1. monoclinic MnNp2Cl8 [No. 12]: r2SCAN+U+rVV10 electron effective mass parallel to the layers 24 m_e, electron DOS mass mde 23 m_e, effective conduction band density of states (300 K) 2.7e+21 per cm³, splitting between the lowest CB and the next like-spin CB 0.00 eV, hole effective mass mh* 8.3 m_e, effective mass of holes within the layers 5.5 m_e
2. PdF2 [P21/c]: r2SCAN+rVV10 electron effective mass parallel to the layers 2.0 m_e, electron DOS mass mde 3.1 m_e, effective conduction band density of states (300 K) 1.4e+20 per cm³, gap to the next-higher conduction band 0.68 eV, hole effective mass mh* 3.2 m_e, effective mass of holes within the layers 4.3 m_e
3. monoclinic Hg(BF4)Cl [No. 12]: r2SCAN+rVV10 electron effective mass parallel to the layers 0.79 m_e, electron DOS mass mde 0.80 m_e, effective conduction band density of states (300 K) 1.8e+19 per cm³, gap to the next-higher conduction band 0.92 eV, hole effective mass mh* 2.2 m_e, effective mass of holes within the layers 1.6 m_e
4. monoclinic Sb3AsTe6 [No. 11]: r2SCAN+rVV10 electron effective mass parallel to the layers 0.17 m_e, electron DOS mass mde 0.28 m_e, effective conduction band density of states (300 K) 3.8e+18 per cm³, gap to the next-higher conduction band 0.20 eV, hole effective mass mh* 0.84 m_e, effective mass of holes within the layers 0.80 m_e
5. C2H3CuN4S [P21/c]: r2SCAN+rVV10 electron effective mass parallel to the layers 4.9 m_e, electron DOS mass mde 6.2 m_e, effective conduction band density of states (300 K) 3.9e+20 per cm³, gap to the next-higher conduction band 0.00 eV, hole effective mass mh* 2.4 m_e, effective mass of holes within the layers 2.2 m_e
6. C6H18N2O10Te2V2 [P21/c]: r2SCAN+U+rVV10 electron effective mass parallel to the layers 32 m_e, electron DOS mass mde 20 m_e, effective conduction band density of states (300 K) 2.2e+21 per cm³, gap to the next-higher conduction band 0.00 eV, hole effective mass mh* 5.4 m_e, effective mass of holes within the layers 3.7 m_e